| crystal | symmetry | case | functional | surface electron affinity [eV] |
|---|---|---|---|---|
| (130) orthorhombic HfS3 surface | Cmcm | S-terminated, with S and HfS beneath, from the bulk band edges | HSE | 4.5 |